DFT results

Li3OF (R-3m) / r2SCAN meta-GGA / volume of the conventional unit cell (hexagonal axes) 260.1 Å³ / number of formula units Z 6 / volume per atom 8.670 Å³